Computed values

| compound | symmetry | theory | remark | result |
|---|---|---|---|---|
| Cu₂SrB₂O₆ | I4/mcm | PBEsol+D3(BJ) | not the ground state | magnetic moment per formula unit 0.02 μB |
| MnP-type CrP | Pnma | LDA | - | total magnetization per formula unit 0.00 μ_B |
| AsP | R3m | r²SCAN | - | total magnetic moment 0.00 μB per formula unit |
| Pb₂Cd₂Li₅ | P3̄m1 | r²SCAN | - | total magnetic moment 0.00 μB per formula unit |
| In₄AgBa | Cmcm | r²SCAN | - | total magnetic moment 0.00 μB/formula unit |
| VZrP | Pnma | PBEsol | - | total magnetization per formula unit 0.00 μ_B |
| GaTi₂Li | Fm3̄m | r²SCAN | - | total magnetic moment 0.00 μB/formula unit |
| Mn₂CoCs₂S₄ | I4̄2d | r²SCAN | the magnetic order is undecided | magnetic moment 7.00 μB/formula unit |